According to MACE-MPA-0+D3(BJ) (machine-learned potential), Ag1 Be1 Na1 Se4 Si1 [#82] (remark: doubtful: it relaxed to a cell whose proportions differ from the given one's by over 8%) has a cell volume V (16 atoms) of 349.1 Å³.

At the PBEsol level, ordered Ba0.5Ca0.5ZnSn [#44] shows a unit cell volume of 660.3 Å³, a number of atoms in the cell of 24 and a volume per atom of 27.51 Å³.

According to PBE, O2 Pb1 Se1 Sn1 [#123] has a unit-cell volume (Z = 1) of 94.76 Å³.

At the r²SCAN level, Al2 Fe3 W1 [#123] shows a volume of the unit cell (Z = 1) of 76.92 Å³ and a volume per atom of 12.82 Å³.

According to r²SCAN, Ni1 Ta4 [#87] has a cell volume V (10 atoms) of 166.7 Å³.

At the revPBE+D3(BJ) level, α-quartz SiO2 shows a unit-cell volume (Z = 3) of 110.5 Å³ and a volume per atom of 12.27 Å³.

At the PBE level, L10 MnPd [#123] shows a cell volume of 29.54 Å³, a number of atoms in the cell of 2 and a volume per atom of 14.77 Å³.

According to r²SCAN, Co6NiPt [Fm-3m] has a conventional cell volume of 368.6 Å³ and a number of atoms in the cell of 32.